DFT results

Compound; Symmetry; System; Functional; Remark; Result
strontium hydroxide; Pnma; Cl(O) center, 4c site at fractional coordinates (0.37, 0.25, 0.87), growth optimized for forming this defect; r2SCAN with HSE06 band edges; -; "formation energy with Fermi level at valence band top (charge +1) -1.74 eV; formation energy with Fermi level at valence band top (charge -1) 6.69 eV"
delafossite silver indium oxide; -; In(i) center, in equilibrium with the host's decomposition products; r2SCAN with HSE06 band edges; further charges may be stable; "formation energy with Fermi level at valence band top (charge +3) 2.33 eV; formation energy with Fermi level at valence band top (charge +2) 2.27 eV; formation energy with Fermi level at valence band top (charge +1) 2.77 eV; formation energy with Fermi level at valence band top (charge 0) 4.33 eV"
Zn2AlO2N; Cmc21; Si(Al) center, in equilibrium with the host's decomposition products; r2SCAN with HSE06 band edges; -; "formation energy with Fermi level at valence band top (charge +1) -2.10 eV; formation energy with Fermi level at valence band top (charge 0) 1.16 eV"
HgZn2S3; Fdd2; Li(Zn) center, Wyckoff 8a (0, 0, 0.5), at the chemical potential limit that most favors the defect; r2SCAN with HSE06 band edges; -; "formation energy with Fermi level at valence band top (charge +1) 1.03 eV; formation energy with Fermi level at valence band top (charge 0) 1.06 eV; formation energy with Fermi level at valence band top (charge -1) 1.11 eV"
AgAuTeSe3; P21/m; I(Se) center, 4f site at (0.06, 0.01, 0.29), at the chemical potential limit giving the lowest defect formation energy; r2SCAN+rVV10 with HSE06 band edges; further charges may be stable; "formation energy with Fermi level at valence band top (charge +1) 1.42 eV; formation energy with Fermi level at valence band top (charge 0) 1.62 eV"
Sc2Se3; C2/m; Dy on Sc's site, site 2d at 0 0.5 0.5, in the growth that favours it most; r2SCAN with HSE06 band edges; -; formation energy with Fermi level at valence band top (charge 0) 0.06 eV
AgZnPS4; Pna21; S(Zn) center, growth conditions giving the lowest defect formation energy; r2SCAN with HSE06 band edges; -; "formation energy with Fermi level at valence band top (charge +2) 0.99 eV; formation energy with Fermi level at valence band top (charge +1) 1.07 eV; formation energy with Fermi level at valence band top (charge 0) 1.44 eV; formation energy with Fermi level at valence band top (charge -1) 3.03 eV; formation energy with Fermi level at valence band top (charge -2) 5.14 eV"
La3Ga5SnO14; P321; Ga on Sn's site, in the growth that favours it most; r2SCAN with HSE06 band edges; By its imaginary polar vibration the perfect crystal would distort at 0 K, and these numbers are for the undistorted form; "formation energy with Fermi level at valence band top (charge +2) -0.53 eV; formation energy with Fermi level at valence band top (charge 0) 1.50 eV; formation energy with Fermi level at valence band top (charge -1) 2.83 eV"
AsSF; P21/m; N on S's site, in the growth that favours it most; r2SCAN+rVV10 with HSE06 band edges; further charges may be stable; "formation energy with Fermi level at valence band top (charge 0) 2.70 eV; formation energy with Fermi level at valence band top (charge -1) 4.27 eV"
Si2ON2; Cmc21; F on O's site, in the growth that favours it most; r2SCAN with HSE06 band edges; further charges may be stable; "formation energy with Fermi level at valence band top (charge +1) -1.73 eV; formation energy with Fermi level at valence band top (charge 0) 2.79 eV; formation energy with Fermi level at valence band top (charge -1) 6.08 eV"
monoclinic barium magnesium disilicate; -; F(O) center, 8f (0.11, 0.13, 0.13), growth conditions giving the lowest defect formation energy; r2SCAN with HSE06 band edges; -; "formation energy with Fermi level at valence band top (charge +1) -3.12 eV; formation energy with Fermi level at valence band top (charge -1) 7.08 eV"
CsAsSe2; Pbca; Ni(As) center, growth conditions giving the lowest defect formation energy; r2SCAN+rVV10 with HSE06 band edges; -; "formation energy with Fermi level at valence band top (charge +2) 2.11 eV; formation energy with Fermi level at valence band top (charge +1) 1.68 eV; formation energy with Fermi level at valence band top (charge 0) 1.58 eV; formation energy with Fermi level at valence band top (charge -1) 2.11 eV; formation energy with Fermi level at valence band top (charge -2) 3.99 eV; formation energy with Fermi level at valence band top (charge -3) 6.54 eV"
BiTaO4; Pnna; Ta vacancy, in the growth that favours it most; r2SCAN with HSE06 band edges; -; "formation energy with Fermi level at valence band top (charge +2) 4.29 eV; formation energy with Fermi level at valence band top (charge 0) 6.90 eV; formation energy with Fermi level at valence band top (charge -1) 8.40 eV; formation energy with Fermi level at valence band top (charge -2) 9.59 eV; formation energy with Fermi level at valence band top (charge -3) 11.24 eV"
In6TeO12; R-3; N(O) center, 18f (0.03, 0.18, 0.88), growth conditions giving the lowest defect formation energy; r2SCAN with HSE06 band edges; -; "formation energy with Fermi level at valence band top (charge +1) 2.83 eV; formation energy with Fermi level at valence band top (charge 0) 4.07 eV; formation energy with Fermi level at valence band top (charge -1) 6.15 eV"
Ge7Si9; Pm; B on Ge's site, site 1b at 0.38 0.5 1.0, in the growth that favours it most; r2SCAN with HSE06 band edges; -; "formation energy with Fermi level at valence band top (charge 0) 1.10 eV; formation energy with Fermi level at valence band top (charge -1) 1.12 eV"
lead uranate; Pbcm; Pb(i) center, growth conditions giving the lowest defect formation energy; r2SCAN with HSE06 band edges; further charges may be stable; "formation energy with Fermi level at valence band top (charge +4) -1.74 eV; formation energy with Fermi level at valence band top (charge +3) -0.83 eV; formation energy with Fermi level at valence band top (charge +2) -0.30 eV"
1:2 ordered perovskite barium magnesium tantalate; -; N(O) center, 3e site at (0.5, 0, 0), most favorable growth conditions for the defect; r2SCAN with HSE06 band edges; -; "formation energy with Fermi level at valence band top (charge +1) 0.49 eV; formation energy with Fermi level at valence band top (charge 0) 1.87 eV; formation energy with Fermi level at valence band top (charge -1) 3.74 eV"
SrGa2As2O7; R32; F on O's site, site 3b at 0 0 0.5, in the growth that favours it most; r2SCAN with HSE06 band edges; The perfect crystal gains by a distortion that a defect or a carrier set off in another calculation, so it is probably unstable at 0 K, and these numbers are for the undistorted form; "formation energy with Fermi level at valence band top (charge +1) -1.04 eV; formation energy with Fermi level at valence band top (charge 0) 2.98 eV; formation energy with Fermi level at valence band top (charge -1) 5.42 eV"
magnesium metagermanate ilmenite; -; Ge(Mg) center, growth conditions giving the lowest defect formation energy; r2SCAN with HSE06 band edges; further charges may be stable; "formation energy with Fermi level at valence band top (charge +2) -5.65 eV; formation energy with Fermi level at valence band top (charge +1) -1.31 eV; formation energy with Fermi level at valence band top (charge 0) 2.60 eV"
TmAgSe2; P212121; Zr(Tm) center, growth conditions giving the lowest defect formation energy; r2SCAN with HSE06 band edges; -; "formation energy with Fermi level at valence band top (charge +1) -0.15 eV; formation energy with Fermi level at valence band top (charge 0) 1.14 eV; formation energy with Fermi level at valence band top (charge -1) 3.05 eV"
cuprite (cuprous oxide); -; N(O) center, growth conditions giving the lowest defect formation energy; r2SCAN with HSE06 band edges; -; "formation energy with Fermi level at valence band top (charge 0) 2.96 eV; formation energy with Fermi level at valence band top (charge -1) 3.21 eV"
MgCdO2; R-3m; O vacancy, in the growth that favours it most; r2SCAN with HSE06 band edges; further charges may be stable; "formation energy with Fermi level at valence band top (charge +2) -2.68 eV; formation energy with Fermi level at valence band top (charge +1) -0.61 eV; formation energy with Fermi level at valence band top (charge 0) 1.68 eV"
sulvanite-type Cu3TaS4; P-43m; Tb on Cu's site, in the growth that favours it most; r2SCAN with HSE06 band edges; -; "formation energy with Fermi level at valence band top (charge +2) 0.70 eV; formation energy with Fermi level at valence band top (charge +1) 1.89 eV; formation energy with Fermi level at valence band top (charge 0) 3.95 eV; formation energy with Fermi level at valence band top (charge -1) 6.66 eV"
GST124; R3m; Te(Sb) center, Wyckoff 3a (0, 0, 0.57), at the chemical potential limit that most favors the defect; r2SCAN+rVV10 with HSE06 band edges; further charges may be stable; "formation energy with Fermi level at valence band top (charge +1) 0.89 eV; formation energy with Fermi level at valence band top (charge 0) 1.08 eV; formation energy with Fermi level at valence band top (charge -1) 1.24 eV"